Within r2SCAN, orthorhombic ZnNi3Y4 (Pmm2, orthorhombic) is found to have a compression modulus of 75 GPa.

Within r2SCAN, hexagonal calcium magnesium silicide (CaMgSi) (P-62m, hexagonal) is found to have a compression modulus of 53 GPa.

Ti3Mo5 (Im-3m) was studied in SevenNet-l3i5 (machine-learned potential), where its compression modulus equals 211 GPa.

monoclinic Sn4AsTe2Se (P2/m, monoclinic) was studied in r²SCAN+rVV10, where its compression modulus equals 55 GPa.

HgCd2Se3 (Cc) was studied in r²SCAN+rVV10, where its compression modulus equals 54 GPa.

Within r2SCAN, CsLiSO3·2H2O (Cm) is found to have a compression modulus of 27 GPa.

CoP (Pnma) was studied in MS2, where its compression modulus equals 190 GPa.

Within r²SCAN+rVV10, orthorhombic AlPdMg (Imma, orthorhombic) is found to have a compression modulus of 111 GPa.